Simulation summary

formula; symmetry; experiment; functional; remark; result
Ir4Zn; I4/m; -; r2SCAN; -; "energy above the ground-state hull 29 meV per atom; cohesive energy per atom 6.06 eV atom⁻¹; total density of states (TDOS) at EF 0.49 per eV per atom; band-structure Sommerfeld coefficient γ_band 5.80 mJ/(mol K²); ρ 19.73 g/cm3; formation energy with SOC -0.066 eV atom⁻¹"
LuAl; Pm-3m; -; r2SCAN, harmonic; -; "upper edge divided by lower edge of the lowest-frequency gap in the r2SCAN phonon spectrum (set to 1 without a gap) 1.84; zero-point vibrational energy (ZPVE) from the r2SCAN meta-GGA 30.7 meV per atom; phonon entropy at 298 K calculated with r2SCAN 71.8 J/(mol K)"
Pt4Zn; I4/m; -; r2SCAN; -; "energy above the ground-state hull 49 meV per atom; cohesive energy per atom 5.10 eV atom⁻¹; total density of states (TDOS) at EF 1.00 per eV per atom; band-structure Sommerfeld coefficient γ_band 11.80 mJ/(mol K²); ρ 18.77 g/cm3; formation energy with SOC -0.245 eV atom⁻¹"
melt-quenched amorphous C32Si29N26H13 (mass density 2.337 g cm⁻³); -; -; r2SCAN+rVV10; a learned potential made the glass; "vibrational contribution to the entropy at room temperature 1.125 k_B per atom; zero-point vibrational energy (ZPVE) 140 meV per atom"
YRu2Zn2B; P4/mmm; -; r2SCAN; -; "energy above the ground-state hull 0.0 meV per atom; cohesive energy per atom 4.73 eV atom⁻¹; total density of states (TDOS) at EF 0.45 per eV per atom; band-structure Sommerfeld coefficient γ_band 6.42 mJ/(mol K²); ρ 7.78 g/cm3"
Ir2Co2NiAl5; C2/m; -; PBEsol+DMFT; -; Sommerfeld coefficient γ 25.45 mJ/(mol K²)
SrLa5Se8; I-4; -; r2SCAN+rVV10; -; "energy above the ground-state hull 5 meV per atom; cohesive energy per atom 5.55 eV atom⁻¹; total density of states (TDOS) at EF 0.60 per eV per atom; band-structure Sommerfeld coefficient γ_band 20.0 mJ/(mol K²); ρ 6.26 g/cm3"
ZrFeIrAl; F-43m; -; r2SCAN; -; "constant-volume heat capacity at 50 K 15.6 J/(mol K); constant-volume heat capacity at 100 K 49.2 J/(mol K); constant-volume heat capacity at 200 K 80.8 J/(mol K); constant-volume heat capacity at 298 K 90.4 J/(mol K); constant-volume heat capacity at 600 K 97.2 J/(mol K); constant-volume heat capacity at 1000 K 98.8 J/(mol K)"
ScHfSi2; Amm2; -; r2SCAN; -; "energy above the ground-state hull 16 meV per atom; cohesive energy per atom 5.78 eV atom⁻¹; total density of states (TDOS) at EF 0.37 per eV per atom; band-structure Sommerfeld coefficient γ_band 3.48 mJ/(mol K²); ρ 6.68 g/cm3; formation energy with SOC -0.846 eV atom⁻¹"
La4MgZn2Ga; R-3m; -; r2SCAN; -; "energy above the ground-state hull 33 meV per atom; cohesive energy per atom 3.25 eV atom⁻¹; total density of states (TDOS) at EF 1.09 per eV per atom; band-structure Sommerfeld coefficient γ_band 20.48 mJ/(mol K²); ρ 5.84 g/cm3"
Sc4Ni2PtZn; R-3m; -; r2SCAN; -; "energy above the ground-state hull 36 meV per atom; cohesive energy per atom 4.74 eV atom⁻¹; total density of states (TDOS) at EF 0.59 per eV per atom; band-structure Sommerfeld coefficient γ_band 11.12 mJ/(mol K²); ρ 6.88 g/cm3; formation energy with SOC -0.662 eV atom⁻¹"
Y2RhAg; P4/mmm; -; r2SCAN; -; "energy above the ground-state hull 2 meV per atom; cohesive energy per atom 4.74 eV atom⁻¹; total density of states (TDOS) at EF 0.60 per eV per atom; band-structure Sommerfeld coefficient γ_band 5.64 mJ/(mol K²); ρ 7.37 g/cm3"
C24H12Cl4FeO10S8; C2/m; -; r2SCAN+rVV10; -; "energy above the ground-state hull 302 meV per atom; cohesive energy per atom 4.95 eV atom⁻¹; total density of states (TDOS) at EF 0.12 per eV per atom; band-structure Sommerfeld coefficient γ_band 15.9 mJ/(mol K²); ρ 1.92 g/cm3"
CrFe; P4/nmm; -; r2SCAN; -; "energy above the ground-state hull 152 meV per atom; cohesive energy per atom 3.92 eV atom⁻¹; total density of states (TDOS) at EF 0.79 per eV per atom; band-structure Sommerfeld coefficient γ_band 3.74 mJ/(mol K²); ρ 7.25 g/cm3"
Ce3Rh3Si2; Pnma; -; r2SCAN; -; "energy above the ground-state hull 10 meV per atom; cohesive energy per atom 5.66 eV atom⁻¹; total density of states (TDOS) at EF 1.07 per eV per atom; band-structure Sommerfeld coefficient γ_band 20.16 mJ/(mol K²); ρ 7.92 g/cm3"
V5Mn3; P4/mmm; -; r2SCAN; -; "energy above the ground-state hull 13 meV per atom; cohesive energy per atom 4.29 eV atom⁻¹; total density of states (TDOS) at EF 0.51 per eV per atom; band-structure Sommerfeld coefficient γ_band 9.68 mJ/(mol K²); ρ 6.89 g/cm3"
Co4Cu; R-3m; -; PBEsol+DMFT; -; Sommerfeld coefficient γ 53.05 mJ/(mol K²)
LaMnRuP2; I-4m2; -; PBEsol+DMFT; -; Sommerfeld coefficient γ 11.445 mJ/(mol K²)
BaTaF7; P21/m; -; r2SCAN; -; "constant-volume heat capacity at 50 K 53.1 J/(mol K); constant-volume heat capacity at 100 K 99.0 J/(mol K); constant-volume heat capacity at 200 K 158.4 J/(mol K); constant-volume heat capacity at 298 K 187.2 J/(mol K); constant-volume heat capacity at 600 K 213.3 J/(mol K); constant-volume heat capacity at 1000 K 220.5 J/(mol K)"
AgGa6Al2; P-6m2; -; r2SCAN; -; "energy above the ground-state hull 124 meV per atom; cohesive energy per atom 2.90 eV atom⁻¹; total density of states (TDOS) at EF 0.40 per eV per atom; band-structure Sommerfeld coefficient γ_band 8.46 mJ/(mol K²); ρ 6.19 g/cm3"
Sc3RuIn; Fmmm; -; r2SCAN; -; "energy above the ground-state hull 88 meV per atom; cohesive energy per atom 4.62 eV atom⁻¹; total density of states (TDOS) at EF 0.56 per eV per atom; band-structure Sommerfeld coefficient γ_band 6.60 mJ/(mol K²); ρ 5.47 g/cm3"
NiAgAl2; Imm2; -; PBEsol+DMFT; -; Sommerfeld coefficient γ 3.736 mJ/(mol K²)
Fe3GaN; Pm-3m; -; r2SCAN; -; "lowest ω_opt(Γ) (< 0 if imaginary) 175.4 cm^-1; average linear thermal expansion coefficient at room temperature 8.528 ×10⁻⁶ K⁻¹; mode-averaged Grüneisen parameter at room temperature 2.025; isobaric heat capacity at room temperature 107.50 J/(mol K); entropy at 298.15 K 123.40 J/(mol K)"
HfZr2Sn4Sb2; C2; -; r2SCAN; -; "energy above the ground-state hull 37 meV per atom; cohesive energy per atom 4.42 eV atom⁻¹; total density of states (TDOS) at EF 0.33 per eV per atom; band-structure Sommerfeld coefficient γ_band 7.02 mJ/(mol K²); ρ 8.80 g/cm3; formation energy with SOC -0.429 eV atom⁻¹"
Ce2PICl; P3m1; -; r2SCAN+rVV10; -; "energy above the ground-state hull 0.0 meV per atom; cohesive energy per atom 4.97 eV atom⁻¹; total density of states (TDOS) at EF 0.43 per eV per atom; band-structure Sommerfeld coefficient γ_band 5.10 mJ/(mol K²); ρ 5.09 g/cm3; formation energy with SOC -1.958 eV atom⁻¹"
Gd2InSbO7; Imma; -; a learned potential, harmonic, on a structure that the potential relaxed and DFT didn't; -; "ω_upper/ω_lower of the lowest phonon gap (MLIP, 1 if none) 1.02; MLIP zero-point energy E_ZPE 63.9 meV per atom; vibrational entropy at 298 K by a learned potential 229 J/(mol K)"
AgInSeS; I212121; -; r2SCAN+rVV10, harmonic, at constant volume; -; lattice specific heat at 298 K in the harmonic approximation (r2SCAN) 94.0 J/(mol K)
Mg4Zn3In; P4/mmm; -; r2SCAN; -; "energy above the ground-state hull 84 meV per atom; cohesive energy per atom 1.77 eV atom⁻¹; total density of states (TDOS) at EF 0.35 per eV per atom; band-structure Sommerfeld coefficient γ_band 6.56 mJ/(mol K²); ρ 4.51 g/cm3"
C40 NbSi2; -; Sommerfeld coefficient 3.45 mJ/(mol K²) (low-temperature specific heat); PBEsol+DMFT; -; Sommerfeld coefficient γ 2.793 mJ/(mol K²)
ScCoC; C2/m; -; r2SCAN; -; "energy above the ground-state hull 114 meV per atom; cohesive energy per atom 5.77 eV atom⁻¹; total density of states (TDOS) at EF 0.36 per eV per atom; band-structure Sommerfeld coefficient γ_band 2.55 mJ/(mol K²); ρ 5.32 g/cm3"
TiMo3N4; Pm-3m; -; r2SCAN; -; "energy above the ground-state hull 311 meV per atom; cohesive energy per atom 5.68 eV atom⁻¹; total density of states (TDOS) at EF 0.55 per eV per atom; band-structure Sommerfeld coefficient γ_band 10.32 mJ/(mol K²); ρ 8.07 g/cm3"
La5SnTe4; I4/m; -; r2SCAN+rVV10; -; "energy above the ground-state hull 0.0 meV per atom; cohesive energy per atom 5.17 eV atom⁻¹; total density of states (TDOS) at EF 0.54 per eV per atom; band-structure Sommerfeld coefficient γ_band 12.6 mJ/(mol K²); ρ 6.43 g/cm3; formation energy with SOC -1.705 eV atom⁻¹"